DFT results

| formula | symmetry | case | functional | remark | result |
|---|---|---|---|---|---|
| Cs$_{2}$GeI$_{2}$Br$_{2}$ | I4/mmm | - | r2SCAN | - | non-SOC r2SCAN band gap 1.39 eV |
| TaN (10-11) (P-6m2)/SnSb$_{2}$Te$_{4}$ (0001) (R-3m) stack | - | - | r2SCAN+rVV10 | this method failed a lab check: work of separation | interfacial work of separation 2.15 J/m^2 |
| Ga$_{2}$MgTe$_{4}$ | R-3m | - | r2SCAN+rVV10 shifted to the HSE06 gap | - | refractive index in the long-wavelength limit 2.94; electronic part of the relative permittivity (ε$_{el}$) 8.62; 589 nm refractive index 3.23; optical anisotropy Δn in the long-wavelength limit 0.190; optical birefringence at 589 nm 0.488; direct-transition absorption onset at α = 1 × 10⁴ cm⁻¹ 1.28 eV |
| zinc-blende BeS | - | - | HSE06+D3 | - | cell volume per atom 13.8 A^3/atom |
| YKSSe | R3m | - | MS1 | - | cell volume per atom 27.9 A^3/atom |
| GaFeCaO$_{4}$ | Cmcm | Co$_\text{Fe}$, 1/6 substitution | PBEsol+DMFT | - | largest lasting magnetic moment of any d shell in the paramagnetic regime 4.688 μ_B; maximum short-time (τ = 0) d-shell moment 4.717 μ_B |
| NiCuAl | Cmcm | - | r2SCAN | - | bulk modulus 170 GPa |
| Cr$_{4}$AlAgSe$_{8}$ | F-43m | at a temperature of 300 K | r2SCAN | - | median mean free path of heat-carrying phonons 150 nm; median group velocity v$_{g}$ of the heat carriers 2.2 km/s; median τ$_{ph}$ (heat carriers) 55 ps |
| Hf$_{8}$SiC$_{3}$ | R-3m | - | r2SCAN | - | electronic DOS in a window of about ±0.4 eV centered on the Fermi energy 0.450 states/eV per atom |
| amorphous La$_{21.4}$Ti$_{12.4}$Al$_{3.8}$O$_{62.5}$ | - | - | r2SCAN with HSE06's shift | a learned potential made the glass | computed Tauc gap 4.734 eV; n (λ = 633 nm) 2.080 |
| Cu4NiSi2S7 | P1 | neutral Si vacancy, site 1a at 0.72 0.42 0.14, Si-rich | r2SCAN | - | formation energy before geometry optimization 4.28 eV |
| Ba2Ag3In4Ge | P-4m2 | - | r2SCAN | - | magnitude of the Ge quadrupole coupling constant 37.8 MHz; highest-frequency Ge NQR line 6.30 MHz |